Calculated properties

DFT (r2SCAN) predicts that CsLi2(OH)3 (P21/m) has a nearest-neighbour O–H distance of 0.96 Å, a nearest-neighbour Li–O distance of 1.93 Å and a nearest-neighbour Cs–O distance of 3.03 Å.
DFT (r2SCAN) gives ReIr3 (P6_3/mmc) a nearest-neighbour Re–Ir distance of 2.69 Å.
r2SCAN+rVV10 predicts that KTe2F9 (P-1) has a nearest-neighbour Te–F distance of 1.88 Å and a nearest-neighbour K–F distance of 2.67 Å.
DFT (r2SCAN) predicts that CsSbClF3 (I-42m) has a nearest-neighbour Sb–F distance of 1.94 Å, a nearest-neighbour Sb–Cl distance of 2.91 Å and a nearest-neighbour Cs–F distance of 3.10 Å.
DFT (r2SCAN) gives Sc4NbCo5 (P4/mmm) a nearest-neighbour Nb–Co distance of 2.62 Å and a nearest-neighbour Sc–Co distance of 2.68 Å.
DFT (r2SCAN) gives LaZr2Pd9 (P4/mmm) a nearest-neighbour Zr–Pd distance of 2.79 Å, a shortest Pd–Pd distance of 2.81 Å and a nearest-neighbour La–Pd distance of 2.87 Å.
r2SCAN+rVV10 gives Tl2CdBr3F (Immm) a nearest-neighbour Cd–F distance of 2.16 Å, a nearest-neighbour Cd–Br distance of 2.71 Å and a nearest-neighbour Tl–Br distance of 3.26 Å.
r2SCAN+rVV10 predicts that C12H13N3O (P-1) has a nearest-neighbour H–N distance of 1.03 Å, a nearest-neighbour C–H distance of 1.08 Å, a nearest-neighbour C–O distance of 1.22 Å, a nearest-neighbour C–N distance of 1.31 Å and a shortest C–C distance of 1.38 Å.
DFT (r2SCAN) predicts that ordered Mg0.625Zn0.375 (I4/mcm) has a shortest Zn–Zn distance of 2.50 Å and a nearest-neighbour Mg–Zn distance of 2.75 Å.
r2SCAN+rVV10 predicts that C13H11CdCl2NO5 (P21) has a nearest-neighbour H–O distance of 0.98 Å, a nearest-neighbour N–H distance of 1.03 Å, a nearest-neighbour H–C distance of 1.08 Å, a nearest-neighbour C–O distance of 1.22 Å, a shortest C–C distance of 1.37 Å and a nearest-neighbour H–Cl distance of 2.24 Å.
r2SCAN+rVV10 gives TbBiCl6 (C2) a nearest-neighbour Tb–Cl distance of 2.66 Å and a nearest-neighbour Bi–Cl distance of 2.72 Å.
DFT (r2SCAN) gives Nb3Mo5 (Im-3m) a shortest Mo–Mo distance of 2.77 Å and a nearest-neighbour Nb–Mo distance of 2.77 Å.
r2SCAN+rVV10 predicts that BaTeSe2 (C222) has a shortest Se–Se distance of 2.59 Å, a shortest Te–Te distance of 2.76 Å and a nearest-neighbour Ba–Se distance of 3.35 Å.
DFT (r2SCAN) gives SrLa7 (Fm-3m) a shortest La–La distance of 3.80 Å and a nearest-neighbour Sr–La distance of 3.80 Å.
r2SCAN+rVV10 gives BaPdBi (P6_3/mmc) a nearest-neighbour Pd–Bi distance of 2.72 Å, a nearest-neighbour Ba–Bi distance of 3.64 Å and a nearest-neighbour Ba–Pd distance of 3.64 Å.
DFT (r2SCAN) gives Sc6RhZn2 (Immm) a shortest Zn–Zn distance of 2.35 Å, a nearest-neighbour Sc–Rh distance of 2.67 Å and a nearest-neighbour Sc–Zn distance of 2.70 Å.
r2SCAN+rVV10 predicts that Rb2MgAt4 (I4/mmm) has a nearest-neighbour Mg–At distance of 2.96 Å and a nearest-neighbour Rb–At distance of 3.68 Å.
DFT (r2SCAN) gives ZnAl4As4Se (R3m) a nearest-neighbour Zn–As distance of 2.40 Å, a nearest-neighbour Al–Se distance of 2.42 Å and a nearest-neighbour Al–As distance of 2.45 Å.
r2SCAN+U+rVV10 gives RbCo2SnCl8 (R-3) a nearest-neighbour Co–Cl distance of 2.20 Å, a nearest-neighbour Sn–Cl distance of 2.62 Å and a nearest-neighbour Rb–Cl distance of 3.62 Å.
r2SCAN+rVV10 predicts that C13H14N2O3S (P-1) has a nearest-neighbour H–N distance of 1.02 Å, a nearest-neighbour C–H distance of 1.08 Å, a nearest-neighbour C–O distance of 1.21 Å, a nearest-neighbour C–N distance of 1.33 Å, a shortest C–C distance of 1.35 Å and a nearest-neighbour C–S distance of 1.68 Å.
r2SCAN+rVV10 gives Tl4PbTe3 (I4/mcm) a nearest-neighbour Tl–Te distance of 3.18 Å and a nearest-neighbour Pb–Te distance of 3.28 Å.
r2SCAN+rVV10 predicts that ordered WTe0.5Se1.5 (Pm) has a nearest-neighbour W–Se distance of 2.50 Å and a nearest-neighbour W–Te distance of 2.81 Å.
DFT (r2SCAN) gives Y3Ni2Ge7 (Cmmm) a nearest-neighbour Ni–Ge distance of 2.30 Å and a nearest-neighbour Y–Ge distance of 2.96 Å.
DFT (r2SCAN) predicts that CuAg6Au12 (R-3) has a nearest-neighbour Cu–Au distance of 2.81 Å, a shortest Ag–Ag distance of 2.85 Å and a nearest-neighbour Ag–Au distance of 2.88 Å.